crystal & symmetry & case & functional & result \\
\hline
Bi2AsSe & R-3m & - & r²SCAN+rVV10 & PDOS(E_F) of bismuth 6s orbitals per eV per atom of Bi 0.010; PDOS(E_F) of bismuth 6p orbitals per eV per atom of Bi 0.72; PDOS(E_F) of arsenic 4s orbitals per eV per atom of As 0.078; PDOS(E_F) of arsenic 4p orbitals per eV per atom of As 0.12; PDOS(E_F) of selenium 4p orbitals per eV per atom of Se 0.15 \\
YMoO₃ & Pnma & at 300 K & r²SCAN+U & median mean free path (MFP) of heat-conducting phonons 2.1 nm; median group velocity of heat-carrying phonons 2.5 km/s; median phonon lifetime (heat-carrying modes) 0.90 ps \\
Sr7Ru4O19 & C2/m & at 300 K & r²SCAN & intragranular κ_lat along the a axis (grain size 100 nm) 1.1 W/(m K); lattice thermal conductivity κ_L of an individual 100 nm crystallite along the b axis 1.7 W/(m K); lattice thermal conductivity along the c axis within a single 100 nm grain 1.2 W/(m K) \\
Sr₂MgBiSb & Cmc2₁ & - & HSE06 & calculated minimum direct energy gap 1.36 eV; calculated band gap including spin-orbit coupling 0.79 eV; calculated lowest direct bandgap including spin-orbit interaction 0.99 eV \\